First-principles data

1. (H3O)PbI3 (R3c): DFT-r2SCAN volume of the conventional unit cell (hexagonal axes, 48 atoms) 1368 Å³
2. NbSe2Cl2 (C2/m): rVV10 volume of the conventional unit cell (Z = 4) 477.1 Å³
3. C6H5O3N (P2_1): r2SCAN+rVV10 volume of the conventional unit cell (30 atoms) 273.6 Å³
4. Al4As3 (R-3m): DFT-PBEsol volume of the conventional unit cell (hexagonal axes) 391.0 Å³, number of formula units Z 3
5. LiTi2Sb3 (P-4m2): DFT-PBEsol volume of the conventional unit cell 118.0 Å³, number of formula units Z 1
6. Ga2TeSe (R3m): HSE06+D3 volume of the conventional unit cell (hexagonal axes, 12 atoms) 314.0 Å³, volume per atom 26.17 Å³
7. NiO2F (C222_1): r2SCAN+U volume of the conventional unit cell (Z = 4) 158.9 Å³
8. PtZr3 (Cmcm): DFT-HSE06 volume of the conventional unit cell (Z = 4) 340.8 Å³
9. NbVO5 (Pnma): DFT-r2SCAN volume of the conventional unit cell (28 atoms) 462.0 Å³, volume per atom 16.50 Å³
10. Hg3Zn2S5 (I-4m2): DFT-r2SCAN volume of the conventional unit cell 465.6 Å³, number of formula units Z 2
11. Ce2Mn3Cu9P7 (P-6): DFT-r2SCAN volume of the conventional unit cell 306.8 Å³, number of formula units Z 1
12. Pt2SiGe2 (Cm): PET-OMat-S (machine-learned potential) volume of the conventional unit cell 379.5 Å³, number of formula units Z 4
13. ordered Sn0.5Ge2.5C (Pmm2): PET-OMat-S (machine-learned potential) volume of the conventional unit cell 149.1 Å³, number of atoms in the cell 8, volume per atom 18.64 Å³
14. ZrSe2 (Pbca): BEEF-vdW volume of the conventional unit cell (24 atoms) 568.2 Å³
15. Cu3Au-type Ir3V: vdW-DF3-opt2 volume of the conventional unit cell (4 atoms) 55.37 Å³
16. YPtGa (P-62m): DFT (LDA) volume of the conventional unit cell (9 atoms) 167.5 Å³
17. SrCaGe4 (Immm): DFT-r2SCAN volume of the conventional unit cell 295.2 Å³, number of atoms in the cell 12
18. ScNiGa5 (P4/mmm): r2SCAN+rVV10 volume of the conventional unit cell (7 atoms) 110.5 Å³
19. AgHF2 (R-3m): PBE+D4 volume of the conventional unit cell (hexagonal axes) 173.1 Å³, number of formula units Z 3, volume per atom 14.43 Å³
20. Sr2Mg3O5 (Immm): SevenNet-l3i5+D3(BJ) (machine-learned potential) volume of the conventional unit cell (Z = 2) 259.1 Å³
21. Ti4CO (I4_1md): SevenNet-0 (machine-learned potential) volume of the conventional unit cell 305.2 Å³, number of formula units Z 4
22. ordered AlAs0.25P0.75 (P-43m): DFT-PBE volume of the conventional unit cell (8 atoms) 172.4 Å³
23. MnLiCs2I6 (P-3m1): BEEF-vdW volume of the conventional unit cell 425.7 Å³, number of atoms in the cell 10
24. K2ZnTe2 (Ibam): r2SCAN+rVV10 volume of the conventional unit cell 694.6 Å³, number of formula units Z 4